intermetallic NaGa3 (I-4m2, No. 119) was studied in DFT-r2SCAN, where its ρ_calc equals 4.22 g cm⁻³, its energy above the convex hull of competing phases equals 112 meV/atom, its cohesive energy E_c equals 2.48 eV/atom and its electronic DOS g(E_F) equals 0.24 per eV per atom.
Cu4Au2O7 (C2) was studied in r2SCANh, where its net magnetization equals 0.0 Bohr magnetons per atom.
Within r2SCAN+D3(BJ), GaAlO3 (R3m) (+1% biaxial strain in the (0001) plane, other dimensions held) is found to have a harmonic average of the effective mass of holes over crystal directions of 0.886 m_e, an energy relative to the unstrained structure of 2.793 meV/atom and an average of the two in-plane principal stresses (tension taken as positive) of 4.891 GPa.
Na2FeO3 (sodium iron oxide) (P1, No. 1) was studied in r2SCAN+U, where its highest magnetic moment on any atom equals 3.81 μ_B, its magnetization equals 0.23 T and its energy of the lowest non-ferromagnetic order relative to the ferromagnetic state equals -14 meV per magnetic atom.